Calculated properties

## VPt3Se6Te2 [P3m1]
DFT (LDA) results
remark: another spin order may be lower
total magnetic moment: 1.56 μB/formula unit